DFT results

- tetragonal NaIr3GaAl2 (No. 129): r²SCAN+rVV10 cell volume 224.3 Å³, number of formula units Z 2
- La3Si4Sn2 (C2/m): DFT-r2SCAN volume of the unit cell (Z = 2) 449.2 Å³
- orthorhombic Mg2Zn4S5Se (No. 25): BEEF-vdW unit cell volume (12 atoms) 214.5 Å³
- K2O (P42/mnm): SevenNet-0+D3(BJ) (machine-learned potential) conventional cell volume (Z = 2) 153.5 Å³